First-principles data

Sn₃U in P4/mmm, (110) biaxial strain, ε = +3% by hybrid DFT (HSE06) => average DOS within approximately ±0.4 eV of the Fermi level 0.448 states/eV per atom
ZnIrKH₆ in P312 by r²SCAN shifted to the HSE06 gap => static index of refraction (electronic only) 1.92, electronic contribution to the dielectric constant 3.69, n(589 nm) 1.97, Δn(λ → ∞) 0.166, Δn at 589 nm 0.190, constringence 28
monoclinic TiO in C2/m by r²SCAN+U => mean Ti on-site force constant 223 N/m, mean O on-site force constant 186 N/m
B2 RuTi, Na replacing Ti, 6.25% Na-doped by DFT-PBEsol => average DOS within approximately ±0.4 eV of the Fermi level 0.326 states/eV per atom
wurtzite-stannite HgCu₂GeS₄, Ge vacancy by r²SCAN with HSE06 band edges (remark: further charges may be stable) => transition level ε(2+/0) measured from the VBM 0.35 eV, transition level ε(2+/0) measured down from the CBM 0.83 eV
Pd₂NbYSe₅ in Pmm2 by r²SCAN+rVV10 => enthalpy of formation -0.99 eV per atom
WCoYNaO₆ in P2₁ by r²SCAN+U => occupation n_2p per O atom 5.0, O 2p-band center vs. VBM (occupied states) -3.05 eV
Ca₇LiGe₃H₃ in Pnma, Ge self-interstitial by hybrid DFT (HSE06) => transition level ε(2+/+) measured from the VBM 0.09 eV, transition level ε(2+/+) measured down from the CBM 1.15 eV
In₂PbTe₄ in P4/nbm by r²SCAN+rVV10 (remark: with spin-orbit coupling) => energy above the lowest-energy combination of other phases 34 meV atom⁻¹
Ca2Cu2Sn in Cmmm by hybrid DFT (HSE06) => calculated energy gap 0.00 eV
NbNa₂F₆ in P4₂/mnm by DFT (r2SCAN) => magnitude of e²qQ/h at the Nb site 92.9 MHz, maximum niobium nuclear quadrupole resonance (NQR) frequency 15.2 MHz
ordered Ba₀.₅Ca₀.₅Ga₂ in Imm2 by DFT (r2SCAN) => barium 5d density of states at the Fermi energy per eV per barium atom 0.13, calcium 3d density of states at the Fermi energy per eV per calcium atom 0.11, gallium 4s density of states at the Fermi energy per eV per gallium atom 0.030, gallium 4p density of states at the Fermi energy per eV per gallium atom 0.13
Rh2CuAl4 in P4/mmm by DFT (r2SCAN) => reflectivity at 450 nm 32 %, reflectivity at 550 nm 52 %, reflectivity at 633 nm 79 %, reflectivity at 650 nm 82 %
C₈H₇CuO₂S in Pc by hybrid DFT (HSE06) => calculated energy gap 2.22 eV
TiZrSr₂O₆ in Fm-3m by r²SCAN shifted to the HSE06 gap => direct absorption onset at α = 10 μm⁻¹ 4.68 eV, linear absorption coefficient (direct transitions, 589 nm) 0.00 per μm, ideal PCE at 0.5 μm absorber thickness (direct transitions only) 0.0 %
Ba2YCu2InO7 in P4/mmm by DFT (r2SCAN) => basal-plane hole effective mass 0.35 m0
La₃Ba₅Te₈ in R-3m by r²SCAN+rVV10 => mean atoms-in-molecules (AIM) basin volume for Ba 29.2 Å^3, mean atoms-in-molecules (AIM) basin volume for La 25.5 Å^3, mean atoms-in-molecules (AIM) basin volume for Te 49.8 Å^3
V₂Ag₂O₇ in C2/c by DFT (r2SCAN) => hole effective mass along b 1.4 m0, hole effective mass at 7° from [10−1] 6.7 m0, hole effective mass at 21° from [101] 14 m0
Mn in R-3m, (0001) biaxial strain, ε = +1% by DFT (r2SCAN) => lowest ω_opt(Γ) (< 0 if imaginary) 103.7 1/cm
hexagonal GaS, +3.38% shear deformation between [1-100] and [11-20] by PET-OMat-S+D3(BJ) (machine-learned potential) => E(ε) − E(0) 3.073 meV atom⁻¹, shear stress σ_s 1.369 GPa
AgTl₂F₇ in Cmmm by r²SCAN shifted to the HSE06 gap => static index of refraction (electronic only) 1.64, electronic contribution to the dielectric constant 2.70, n(589 nm) 1.67, Δn(λ → ∞) 0.043, Δn at 589 nm 0.048, constringence 29
BaTeO₃ in P2₁/m, O vacancy, lattice site 2e (0.85, 0.25, 0.89), growth environment where the defect forms most readily by r²SCAN with HSE06 band edges => ΔE_f(q = +2) with the Fermi energy at the VBM -2.86 eV, ΔE_f(q = +1) with the Fermi energy at the VBM -0.77 eV, ΔE_f(q = 0) with the Fermi energy at the VBM 1.03 eV, ΔE_f(q = -1) with the Fermi energy at the VBM 4.48 eV, ΔE_f(q = -2) with the Fermi energy at the VBM 8.73 eV
ZnSbN in Cm by r²SCAN+rVV10 => zinc 3d density of states at the Fermi energy per eV per zinc atom 0.011, antimony 5s density of states at the Fermi energy per eV per antimony atom 0.017, antimony 5p density of states at the Fermi energy per eV per antimony atom 0.42, nitrogen 2p density of states at the Fermi energy per eV per nitrogen atom 0.001
AlGaPd in F-43m, (111) slab by DFT (r2SCAN) => surface formation energy 1.11 J m-2